Simulation summary

At the r²SCAN, harmonic, at constant volume level, rhombohedral Zn4KP3 (space group #166) shows a harmonic heat capacity at 298 K by r2SCAN of 184.8 J/(mol K).
According to r²SCAN, monoclinic RuNi3La3 (space group #12) has an energy above hull of 75 meV/atom, a cohesive energy of 4.79 eV/atom, a states at Fermi level of 0.76 per eV per atom, an unenhanced Sommerfeld coefficient of 12.60 mJ/(mol K²) and a density of 7.53 g/cm³.
According to r²SCAN, tetragonal CuGdOSe (space group #129) has an isochoric heat capacity (50 K) of 34.4 J/(mol K), an isochoric heat capacity (100 K) of 60.8 J/(mol K), an isochoric heat capacity (200 K) of 82.0 J/(mol K), an isochoric heat capacity (298 K) of 90.0 J/(mol K), an isochoric heat capacity (600 K) of 97.2 J/(mol K) and an isochoric heat capacity (1000 K) of 98.8 J/(mol K).
At the r²SCAN level, triclinic SnGaIn6 (space group #2) shows a cohesive energy of 2.52 eV/atom, a states at Fermi level of 0.42 per eV per atom, an unenhanced Sommerfeld coefficient of 7.92 mJ/(mol K²), a density of 7.03 g/cm³ and a formation energy with spin-orbit coupling of 0.042 eV/atom.